Compound  Symmetry  System  Theory  Result
Co4FeW  F-43m  -  r²SCAN  near-Fermi-level density of states (DOS, window half-width ≈ 0.4 eV) 1.102 states/eV per atom; spin polarisation in the vicinity of the Fermi level -48.68 %; largest on-site spin moment 2.752 μB
NbRuBa2O6  I4/mmm  -  GGA-PBEsol  near-Fermi-level density of states (DOS, window half-width ≈ 0.4 eV) 0.345 states/eV per atom; spin polarisation in the vicinity of the Fermi level -41.76 %; largest on-site spin moment 0.583 μB
Ruddlesden–Popper V2Sr3O7  -  -  LAK  near-Fermi-level density of states (DOS, window half-width ≈ 0.4 eV) 0.319 states/eV per atom; spin polarisation in the vicinity of the Fermi level 97.53 %; largest on-site spin moment 1.013 μB
Zn2NbHf  P4/mmm  v_Zn^× defect, 32 atoms/cell  GGA-PBEsol  near-Fermi-level density of states (DOS, window half-width ≈ 0.4 eV) 0.706 states/eV per atom
Pt2Ta2ZrSe10  P3m1  Cu_i^× defect, 45 atoms/cell  HSE06+D3(BJ)  near-Fermi-level density of states (DOS, window half-width ≈ 0.4 eV) 0.125 states/eV per atom
Sc5SbSe4  C2/m  Cl_Se defect (site 1 of 2), site fraction 1/12  GGA-PBEsol  near-Fermi-level density of states (DOS, window half-width ≈ 0.4 eV) 0.576 states/eV per atom
CoGa4Al  I4/mcm  neutral Ga-on-Al antisite, 24-atom cell  HSE  near-Fermi-level density of states (DOS, window half-width ≈ 0.4 eV) 0.294 states/eV per atom
Ga2CoMgSr  P4/mmm  -  r²SCAN  near-Fermi-level density of states (DOS, window half-width ≈ 0.4 eV) 0.309 states/eV per atom; spin polarisation in the vicinity of the Fermi level 40.43 %
Sc4SbTeS2  P2/m  -  LAK  near-Fermi-level density of states (DOS, window half-width ≈ 0.4 eV) 0.457 states/eV per atom
Al8LaCa3  R3m  Ta_Ca defect (next to 12 Al, 3 Ca and 1 La), doped with 16.7% tantalum  HSE  near-Fermi-level density of states (DOS, window half-width ≈ 0.4 eV) 0.405 states/eV per atom
9R-BaRuO3  R-3m  +1.6% uniaxial strain along [0001]  GGA-PBEsol  near-Fermi-level density of states (DOS, window half-width ≈ 0.4 eV) 0.585 states/eV per atom; strain energy Es 2.239 meV/atom; uniaxial stress σ (positive in tension) 3.372 GPa
Rh2CrSb  I4/mmm  Mn_Cr defect, site fraction 1/8  GGA-PBEsol  near-Fermi-level density of states (DOS, window half-width ≈ 0.4 eV) 0.607 states/eV per atom; spin polarisation in the vicinity of the Fermi level -5.48 %; net spin magnetic moment per cell 0.970 μB; largest on-site spin moment 3.733 μB